Q: What does r²SCAN+U give for BaTb2NiO5 [Immm]?
A: The compression modulus is 145 GPa.

Q: What does r²SCAN give for InTaS2 [P-6m2]?
A: The compression modulus is 58 GPa.

Q: What does r²SCAN give for Au₄BiSb₃ [#221]?
A: The compression modulus is 90 GPa.

Q: What does HSE06 give for AuCdF₅ [#2]?
A: The compression modulus is 20 GPa.

Q: What does r²SCAN give for Au₂Ba₅Zn [#140]?
A: The compression modulus is 20 GPa.

Q: What does MACE-MPA-0 (machine-learned potential) give for CoGaMnNb [#216]?
A: The compression modulus is 175 GPa.

Task: estimate the r²SCAN+U result for Fe₄In₅Mo₆NaO₃₂ [#1].
Answer: compression modulus 124 GPa

Q: What does r²SCAN give for MoO₃ [#4]?
A: The compression modulus is 33 GPa.